Computed values

CaF2 (110) on top of LaTaO4 (001), coincidence cell 2
functional: r2SCAN+rVV10
work of separation (WoS): 1.43 J m-2
minimum interfacial distance: 2.14 Å
interfacial dipole shift: -0.668 eV

Fe (110) on top of AgGaSe2 (110)
functional: r2SCAN+rVV10
remark: this method failed a lab check: work of separation
work of separation (WoS): 2.07 J m-2

WSi2 (001) on top of AuSn4 (010)
functional: r2SCAN+rVV10
work of separation (WoS): 1.48 J m-2
minimum interfacial distance: 2.73 Å
CPD: 0.222 eV

Pnnm FeP2(010) on P21/c ZrO2(110)
functional: r2SCAN+rVV10
work of separation (WoS): 0.79 J m-2
minimum interfacial distance: 1.63 Å
interfacial dipole shift: 2.32 eV

BaWO4 (001) on top of Cu2ZnSnS4 (001), coincidence cell 2
functional: r2SCAN+rVV10
work of separation (WoS): 0.727 J m-2
minimum interfacial distance: 2.06 Å
interfacial dipole shift: -1.17 eV

La2Hf2O7 (110) on top of CuInS2 (110)
functional: r2SCAN+rVV10
work of separation (WoS): 0.74 J m-2
minimum interfacial distance: 2.09 Å
interfacial dipole shift: -1.78 eV

Ti (0001) on top of Ba3As2O8 (0001)
functional: r2SCAN+rVV10
remark: this method failed a lab check: work of separation
work of separation (WoS): 0.956 J m-2

R-3m Bi2Se3(0001) on P-3m1 La2O2Se(0001)
functional: r2SCAN+rVV10
work of separation (WoS): 0.41 J m-2
minimum interfacial distance: 3.38 Å
interfacial dipole shift: 0.19 eV

Sb(0001) on Y2SiO5(001) (X2 oxyorthosilicate structure)
functional: r2SCAN+rVV10
remark: this method failed a lab check: a work of adhesion's change between two substrates
interfacial cleavage energy: 0.42 J m-2
min(W_sep, 2γ_metal): 0.42 J m-2
equilibrium contact angle: 67 deg

TiIr3 (110) on top of cubic LaAlO3 (110)
functional: r2SCAN+rVV10
remark: this method failed a lab check: work of separation
work of separation (WoS): 2.41 J m-2

Pnma PdSi(011) on R-3m MgB9N(10-11)
functional: r2SCAN+rVV10
remark: this method failed a lab check: work of separation
work of separation (WoS): 2.54 J m-2

MoC (10-10) on top of MgSb2O6 (100)
functional: r2SCAN+rVV10
remark: this method failed a lab check: work of separation
work of separation (WoS): 2.00 J m-2